DFT results

At the r²SCAN+rVV10 level, LuICl2 (space group C2/m) shows an average Bader volume per Lu atom of 13.8 Å³, an average Bader volume per I atom of 49.9 Å³ and an average Bader volume per Cl atom of 32.7 Å³. At the r²SCAN+rVV10 level, Pb₂Hf₃S₈ (space group C2/m) shows an average Bader volume per Pb atom of 25.7 Å³, an average Bader volume per Hf atom of 12.3 Å³ and an average Bader volume per S atom of 29.3 Å³. According to r²SCAN+rVV10, K2Ag2ThTe4 (space group C2/m) has an average Bader volume per K atom of 22.4 Å³, an average Bader volume per Ag atom of 22.2 Å³, an average Bader volume per Th atom of 23.6 Å³ and an average Bader volume per Te atom of 44.4 Å³. According to r2SCAN, ZrSnSb (space group Fddd) has an average Bader volume per Zr atom of 16.2 Å³, an average Bader volume per Sn atom of 28.1 Å³ and an average Bader volume per Sb atom of 30.0 Å³. At the r2SCAN level, Sc₆Ir₅Pd (space group Cmmm) shows an average Bader volume per Sc atom of 9.6 Å³, an average Bader volume per Ir atom of 24.4 Å³ and an average Bader volume per Pd atom of 21.1 Å³. At the r2SCAN level, Sr₂Au (space group Pnnm) shows an average Bader volume per Sr atom of 30.6 Å³ and an average Bader volume per Au atom of 63.8 Å³. At the r²SCAN+U level, KLiNp₂Br₈ (space group P1̄) shows an average Bader volume per K atom of 21.8 Å³, an average Bader volume per Li atom of 4.4 Å³, an average Bader volume per Np atom of 22.6 Å³ and an average Bader volume per Br atom of 43.3 Å³. At the r2SCAN level, Fe3NiRh6 (space group P21/m) shows an average Bader volume per Fe atom of 10.2 Å³, an average Bader volume per Ni atom of 10.7 Å³ and an average Bader volume per Rh atom of 15.1 Å³. According to r²SCAN+rVV10, In3SbS2 (space group Pmn21) has an average Bader volume per In atom of 20.9 Å³, an average Bader volume per Sb atom of 31.1 Å³ and an average Bader volume per S atom of 26.7 Å³. According to r²SCAN+rVV10, K₄TlCe₃Se₈ (space group R3̄m) has an average Bader volume per K atom of 21.7 Å³, an average Bader volume per Tl atom of 25.2 Å³, an average Bader volume per Ce atom of 20.9 Å³ and an average Bader volume per Se atom of 39.2 Å³. At the r2SCAN level, SrAs₂O₆ (space group P6₃/mcm) shows an average Bader volume per Sr atom of 17.6 Å³, an average Bader volume per As atom of 5.9 Å³ and an average Bader volume per O atom of 13.8 Å³. According to r²SCAN+rVV10, C11H9Cl2N3O5 (space group P-1) has an average Bader volume per C atom of 8.6 Å³, an average Bader volume per H atom of 5.7 Å³, an average Bader volume per O atom of 15.4 Å³, an average Bader volume per N atom of 9.1 Å³ and an average Bader volume per Cl atom of 29.4 Å³. At the r²SCAN+U+rVV10 level, MnFeBr₆ (space group C2/c) shows an average Bader volume per Mn atom of 10.7 Å³, an average Bader volume per Fe atom of 10.3 Å³ and an average Bader volume per Br atom of 33.4 Å³. According to r2SCAN, Be₄H₇Br (space group Pmn2₁) has an average Bader volume per Be atom of 2.1 Å³, an average Bader volume per H atom of 11.4 Å³ and an average Bader volume per Br atom of 34.1 Å³. According to r2SCAN, YPt2GaAl (space group I-4m2) has an average Bader volume per Y atom of 15.3 Å³, an average Bader volume per Pt atom of 28.4 Å³, an average Bader volume per Ga atom of 13.9 Å³ and an average Bader volume per Al atom of 6.5 Å³. According to r2SCAN, Cu₅Zn (space group C2/m) has an average Bader volume per Cu atom of 11.8 Å³ and an average Bader volume per Zn atom of 11.6 Å³. At the r2SCAN level, Y₂Pt₅Cu₂Zn (space group P4/mbm) shows an average Bader volume per Y atom of 13.6 Å³, an average Bader volume per Pt atom of 20.7 Å³, an average Bader volume per Cu atom of 11.1 Å³ and an average Bader volume per Zn atom of 12.5 Å³. According to r2SCAN, TiCu₅Au₆ (space group Immm) has an average Bader volume per Ti atom of 9.5 Å³, an average Bader volume per Cu atom of 11.1 Å³ and an average Bader volume per Au atom of 19.0 Å³. At the r²SCAN+U level, BaMn₂TiSi₂O₁₀ (space group P2₁/m) shows an average Bader volume per Ba atom of 24.8 Å³, an average Bader volume per Mn atom of 8.9 Å³, an average Bader volume per Ti atom of 7.3 Å³, an average Bader volume per Si atom of 2.7 Å³ and an average Bader volume per O atom of 14.7 Å³. At the r2SCAN level, LaRhAs₂ (space group R3̄m) shows an average Bader volume per La atom of 21.4 Å³, an average Bader volume per Rh atom of 18.2 Å³ and an average Bader volume per As atom of 21.5 Å³. At the r2SCAN level, Sr₃Zn₉Al₂ (space group Immm) shows an average Bader volume per Sr atom of 18.9 Å³, an average Bader volume per Zn atom of 21.3 Å³ and an average Bader volume per Al atom of 16.7 Å³. At the r2SCAN level, K₃Sc₂InO₆ (space group C2/m) shows an average Bader volume per K atom of 16.9 Å³, an average Bader volume per Sc atom of 8.6 Å³, an average Bader volume per In atom of 12.2 Å³ and an average Bader volume per O atom of 14.5 Å³. According to r2SCAN, Nb2NiRh (space group P4/mmm) has an average Bader volume per Nb atom of 13.8 Å³, an average Bader volume per Ni atom of 13.7 Å³ and an average Bader volume per Rh atom of 18.0 Å³. According to r²SCAN+rVV10, C₁₂H₁₃NO₃ (space group P2₁) has an average Bader volume per C atom of 9.1 Å³, an average Bader volume per H atom of 6.2 Å³, an average Bader volume per O atom of 16.4 Å³ and an average Bader volume per N atom of 11.1 Å³. According to r²SCAN+rVV10, C₁₀H₇BF₂ (space group P2₁/c) has an average Bader volume per C atom of 10.9 Å³, an average Bader volume per H atom of 6.5 Å³, an average Bader volume per B atom of 2.0 Å³ and an average Bader volume per F atom of 17.1 Å³. According to r2SCAN, Ce2O(CN2)2 (space group C2/c) has an average Bader volume per Ce atom of 17.8 Å³, an average Bader volume per C atom of 5.8 Å³, an average Bader volume per O atom of 12.8 Å³ and an average Bader volume per N atom of 15.4 Å³. At the r2SCAN level, Co₂SbAs (space group Pmmn) shows an average Bader volume per Co atom of 11.5 Å³, an average Bader volume per Sb atom of 20.3 Å³ and an average Bader volume per As atom of 16.9 Å³. At the r²SCAN+rVV10 level, CdGaCl₃ (space group Pnma) shows an average Bader volume per Cd atom of 15.7 Å³, an average Bader volume per Ga atom of 24.0 Å³ and an average Bader volume per Cl atom of 28.2 Å³. According to r²SCAN+rVV10, C₆H₉Cl₃O (space group P2₁/c) has an average Bader volume per C atom of 8.2 Å³, an average Bader volume per H atom of 6.8 Å³, an average Bader volume per O atom of 18.0 Å³ and an average Bader volume per Cl atom of 28.8 Å³. According to r²SCAN+rVV10, YZrSb₂ (space group R3̄m) has an average Bader volume per Y atom of 16.6 Å³, an average Bader volume per Zr atom of 16.5 Å³ and an average Bader volume per Sb atom of 37.1 Å³. According to r²SCAN+rVV10, Cs3Ge2I4Cl3 (space group Imm2) has an average Bader volume per Cs atom of 39.6 Å³, an average Bader volume per Ge atom of 17.5 Å³, an average Bader volume per I atom of 50.5 Å³ and an average Bader volume per Cl atom of 32.4 Å³. At the r²SCAN+rVV10 level, K3TlCe2S6 (space group C2/m) shows an average Bader volume per K atom of 21.5 Å³, an average Bader volume per Tl atom of 29.9 Å³, an average Bader volume per Ce atom of 19.0 Å³ and an average Bader volume per S atom of 33.4 Å³.